First-principles data

Sr₂HfRuO₆ (space group P4/mmm)
functional: PBEsol
volume of the conventional unit cell (10 atoms): 127.6 Å³

C₆H₇BrO₃ (space group P1)
functional: HSE06+D3
volume of the unit cell: 171.3 Å³
number of formula units Z: 1
volume per atom: 10.07 Å³

BaEu₂VO₅ (space group Immm)
functional: r²SCAN+U
unit-cell volume: 260.8 Å³
number of formula units Z: 2

MgAgBi (space group F-43m)
functional: r²SCAN+rVV10
unit cell volume (Z = 4): 293.0 Å³

bismuth indate (space group Pna2₁)
functional: r²SCAN+rVV10
volume of the conventional unit cell: 278.6 Å³
number of formula units Z: 4

KLiSnBr6 (space group P-31c)
functional: r²SCAN+rVV10
unit cell volume: 574.9 Å³
number of atoms in the cell: 18

AlB3N2P2 (space group Pmm2)
functional: PET-OMAD-S+D3(BJ) (machine-learned potential)
conventional cell volume (8 atoms): 99.03 Å³
volume per atom: 12.38 Å³

FER-type zeolite silicon(IV) oxide (space group Immm)
functional: r²SCAN
unit cell volume: 2028 Å³
number of formula units Z: 36

NaLiO2 (space group P3m1)
functional: SevenNet-l3i5 (machine-learned potential)
unit-cell volume (8 atoms): 87.83 Å³
volume per atom: 10.98 Å³

Ta2MnSi6 (space group C222)
functional: PBE
unit-cell volume (18 atoms): 248.2 Å³
volume per atom: 13.79 Å³

PtCuGa₄ (space group P4/mmm)
functional: r²SCAN
cell volume V (Z = 1): 99.96 Å³

Mg2Si (space group Fm-3m)
functional: LDA
unit cell volume: 250.0 Å³
number of atoms in the cell: 12

Mg₃Ni₃Al₂ (space group R3̄m)
functional: r²SCAN
cell volume (hexagonal axes, Z = 9): 1053 Å³

ZnSbO2Cl (space group P21/m)
functional: r²SCAN+rVV10
unit-cell volume: 161.3 Å³
number of atoms in the cell: 10

Ag₃CuO₂ (space group R3̄m)
functional: r²SCAN
cell volume V (hexagonal axes): 298.1 Å³
number of atoms in the cell: 18

CoNi₅ (space group P2/m)
functional: SOGGA11
volume of the conventional unit cell: 70.50 Å³
number of atoms in the cell: 6
volume per atom: 11.75 Å³

Ag₂NiAl₃ (space group P3m1)
functional: EAM (force field)
remark: doubtful: it relaxed to a cell whose proportions differ from the given one's by over 8%
conventional cell volume: 95.89 Å³
number of formula units Z: 1
volume per atom: 15.98 Å³

Ba₂Bi₃ (space group Immm)
functional: PBE
cell volume: 397.4 Å³
number of formula units Z: 2
volume per atom: 39.74 Å³

Al₂PBi (space group R3m)
functional: PBE
volume of the unit cell (hexagonal axes, 12 atoms): 317.7 Å³

NbCrCN (space group P3m1)
functional: SevenNet-l3i5 (machine-learned potential)
conventional cell volume (Z = 1): 40.09 Å³

Cu₂GeTeS₂ (space group Cc)
functional: HSE06
unit cell volume: 507.4 Å³
number of formula units Z: 4
volume per atom: 21.14 Å³

Mg3Al2Se6 (space group R3)
functional: r²SCAN+rVV10
cell volume (hexagonal axes, Z = 3): 859.6 Å³

rutile-type ZrO2 (space group P42/mnm)
functional: PET-MAD-S 1.6 (machine-learned potential)
unit cell volume (Z = 2): 77.16 Å³
volume per atom: 12.86 Å³

Sc₃Al (space group P6₃/mmc)
functional: r²SCAN
conventional cell volume (Z = 2): 174.5 Å³
volume per atom: 21.81 Å³

MnIrPt₆ (space group I4/mmm)
functional: PBEsol
unit-cell volume: 235.1 Å³
number of atoms in the cell: 16

MgTiO3 (space group P4mm)
functional: PBE+U
unit cell volume (Z = 1): 65.20 Å³

In4GaSb5 (space group Cm)
functional: r²SCAN
unit cell volume (20 atoms): 677.8 Å³

LiNbN₂ (space group R3̄m)
functional: HSE06
unit cell volume (hexagonal axes): 147.4 Å³
number of formula units Z: 3

Hf₂MoTiN₂ (space group Amm2)
functional: PET-MAD-S 1.6 (machine-learned potential)
unit-cell volume (12 atoms): 163.9 Å³

Sc6ZrTe9 (space group P-31m)
functional: PBEsol
unit cell volume: 426.1 Å³
number of atoms in the cell: 16
volume per atom: 26.63 Å³

Mg₄ZnO₅ (space group I4/m)
functional: HSE06
volume of the conventional unit cell: 187.4 Å³
number of atoms in the cell: 20

GaAl2P3 (space group Cm)
functional: PBE
volume of the unit cell (Z = 4): 500.8 Å³